DFT results

SnPb$_{3}$Te$_{4}$ (No. 123), n-type carriers
functional: r²SCAN + spin-orbit coupling
remark: The undoped crystal's own electrons and holes change the coefficient by 10 μV/K or more up to 10¹⁹ per cm³ at 300 K, up to 10¹⁹ at 600 K and up to 10²⁰ at 900 K, and the second set's often at heavier doping and lower temperature too. Those values hang on the gap, and on giving electrons and holes the same relaxation time. r2SCAN usually makes a gap too narrow. HSE06 gives these bands a gap of 0.06 eV
maximum power factor per unit relaxation time (PF/τ) at 300 K: 7.3 ×10¹⁰ W/(m K² s)
maximum power factor per unit relaxation time (PF/τ) at 600 K: 28 ×10¹⁰ W/(m K² s)
maximum power factor per unit relaxation time (PF/τ) at 900 K: 60 ×10¹⁰ W/(m K² s)

K3ReTeO8 (R3m)
functional: r²SCAN shifted to the HSE06 gap
refractive index perpendicular to the c axis at 589 nm: 1.77
refractive index along the c axis at 589 nm: 1.78

IrRuLa$_{4}$ (No. 65), (100)-oriented surface, 18.8 Å thick layer
functional: DFT (PBEsol)
WF: 2.7 eV

amorphous Si$_{0.7}$Ca$_{0.24}$Ba$_{0.06}$O$_{0.41}$N$_{0.86}$
functional: r²SCAN+rVV10
remark: a learned potential made the glass
glass-limit thermal conductivity at 300 K from Cahill's formula: 1.2 W/(m K)
Cahill-Pohl minimum thermal conductivity at high temperature: 1.5 W/(m K)
longitudinal acoustic velocity: 7.22 km s⁻¹
shear sound velocity: 4.00 km s⁻¹

fluorite-type RaF$_{2}$
functional: r2SCAN meta-GGA
first-order pressure coefficient of the electronic gap: 60.9 meV/GPa
theoretical hydrostatic deformation potential of the gap (dE_g/dlnV): -3.38 eV
theoretical dE_g^dir/d ln V: -4.30 eV
bulk modulus −V(∂P/∂V): 55.5 GPa

InZnAsTe (No. 160), Fe replacing Zn
functional: r²SCAN+rVV10 with HSE06 band edges
remark: further charges may be stable
zero-phonon transition energy for electron capture by the q = +1 defect: 0.74 eV
Franck–Condon relaxation energy on electron trapping by the +1 charge state: 0.09 eV
PL peak position for radiative electron capture by the +1 charge state: 0.65 eV
photoluminescence linewidth at 300 K for recombination of a conduction-band electron with the defect in charge state +1: 0.16 eV

film of AlB2-type YbSi$_{2}$ (10$\bar{1}$1) on orthorhombic InS (100)
functional: r²SCAN+rVV10 with HSE06 band edges
remark: this method failed a lab check: a barrier's change between two metals on one substrate
electron barrier height: -0.118 eV
hole barrier height: 2.01 eV

KFe3 (R-3m)
functional: PBEsol+DMFT at 600 K with a fixed double counting, paramagnetic
paramagnetic DMFT band gap: 0.0 eV
maximum instantaneous local moment along a single axis (DMFT): 2.58 μB
maximum persistent local moment μ$_{loc}$ (one Cartesian component, paramagnetic DMFT): 2.20 μB

LaPuO5 (C2/c)
functional: r²SCAN+U
absolute local spin moment on Pu including SOC: 0.98 μB

AlCuLaCa (No. 216)
functional: r2SCAN meta-GGA
abs. cross section per particle volume (small sphere in water, 400–700 nm): 23 μm²/μm³
abs. cross section per particle volume (small sphere in water, 700–1350 nm): 7.5 μm²/μm³

Mg3N2 (R-3c), (10-11) surface, ending in Mg over N, Mg and N
functional: r2SCAN meta-GGA
energy of occupied surface states above the valence band maximum: 0.10 eV
E$_{CBM}$ − E$_{SS}$ (lowest unoccupied surface state): 0.71 eV
mean tensile surface stress (τ$_{11}$ + τ$_{22}$)/2: -0.7 N/m

MnFeNi6 (P4/mmm)
functional: r2SCAN meta-GGA
imaginary part of the interband dielectric function at 0.5 eV: 12
imaginary part of the interband dielectric function at 0.75 eV: 24
imaginary part of the interband dielectric function at 1 eV: 18
imaginary part of the interband dielectric function at 1.25 eV: 29
imaginary part of the interband dielectric function at 1.5 eV: 36
imaginary part of the interband dielectric function at 2 eV: 29

Sr5Al2As6 (Pbam), at 300 K
functional: r²SCAN+rVV10
frequency at 50% cumulative lattice thermal conductivity: 44 1/cm
frequency at 90% cumulative lattice thermal conductivity: 117 1/cm

NiScC$_{2}$ (No. 129)
functional: r2SCAN meta-GGA
plasma frequency ω$_{p}$: 3.9 eV
root-mean-square Fermi velocity: 0.35 ×10⁶ m/s
ω$_{log}$: 30 meV
root-mean-square phonon energy ħω_2 weighted by electron–phonon coupling: 43 meV
λ⟨(ħω)²⟩: 900 meV²
energy below which phonons contribute 50% of the EPC constant λ: 30 meV

triclinic NaSc3(H2PO3)6(HPO3)2 (P-1)
functional: r²SCAN + spin-orbit coupling
SOC-induced valence-band spin splitting: 0.00 meV
spin-splitting coefficient α$_{VB}$: 0.00 eV Å
spin-orbit-induced spin splitting in the conduction band: 0.00 meV
conduction-band spin-splitting coefficient α: 0.00 eV Å

Ru$_{2}$PrP$_{2}$ (No. 139), (001)-oriented surface, terminated by half a layer of Pr, with P beneath
functional: r2SCAN meta-GGA
Δz of surface Pr (positive away from the slab center): -0.39 Å

tau-AlNi$_{20}$B$_{14}$, neutral Al monovacancy, Al-rich regime
functional: r2SCAN meta-GGA
unrelaxed defect formation energy: 2.82 eV
change in total magnetic moment: 0.0 μB

GaCo$_{2}$Fe$_{8}$ (No. 12), (110)-oriented surface
functional: r2SCAN meta-GGA
surface energy per unit area: 2.5 J m⁻²

Ir$_{2}$Rh$_{4}$Sc$_{2}$C (No. 139)
functional: r2SCAN meta-GGA
interband ε$_{2}$ averaged over 800–2500 nm: 32

RhNb$_{8}$ (No. 148)
functional: r2SCAN meta-GGA
shear elastic modulus: 46 GPa
elastic modulus: 127 GPa

FeCu$_{2}$SiSe$_{4}$ (No. 42)
functional: PBEsol+DMFT
maximum long-time d-shell magnetic moment in the paramagnetic phase: 3.771 μB
largest unscreened (instantaneous) d-shell local moment: 3.816 μB

NiV$_{2}$Si (No. 123)
functional: r2SCAN meta-GGA
electron occupation of the 3d subshell per vanadium atom: 4.0
centre of gravity of the occupied V 3d states with respect to the Fermi energy: -1.90 eV
electron occupation of the 3d subshell per nickel atom: 8.8
centre of gravity of the occupied Ni 3d states with respect to the Fermi energy: -2.28 eV
electron occupation of the 3p subshell per silicon atom: 3.2
centre of gravity of the occupied Si 3p states with respect to the Fermi energy: -4.08 eV

Mg(NH3)2Cl2 (Imma)
functional: r²SCAN+rVV10
magnetic moment: 0.0 μ_B/atom

Ni$_{2}$MnMo (No. 139)
functional: r2SCAN meta-GGA
remark: doubtful
theoretical band gap: 0.0 eV